First-principles data

Crystal & Symmetry & System & Functional & Result \\
\hline
Ba₃SnO(110) grown on Lu₂SiO₅(201̄) & - & - & r2SCAN+rVV10 & minimum interfacial distance 2.06 Å; potential step due to the interface dipole -0.59 eV \\
(110)-oriented cubic BiPdTe surface & P2₁3 & terminated by Bi over BiPd₂Te & r2SCAN+rVV10 & out-of-plane displacement of outer bismuth atoms (positive away from the slab centre) -0.22 Å \\
tetragonal NiAu₂Zn & P4/mmm & - & GGA-PBEsol & formation energy -0.15 eV/atom \\
(0001)-oriented rhombohedral NiCu₃ surface & R3̄m & terminated by Cu over Ni and, on the other side, terminated by Cu over Cu and Ni & r²SCAN & mean surface energy γ 1.60 J m-2; mean surface stress (fxx + fyy)/2 (tension positive) 1.8 N/m \\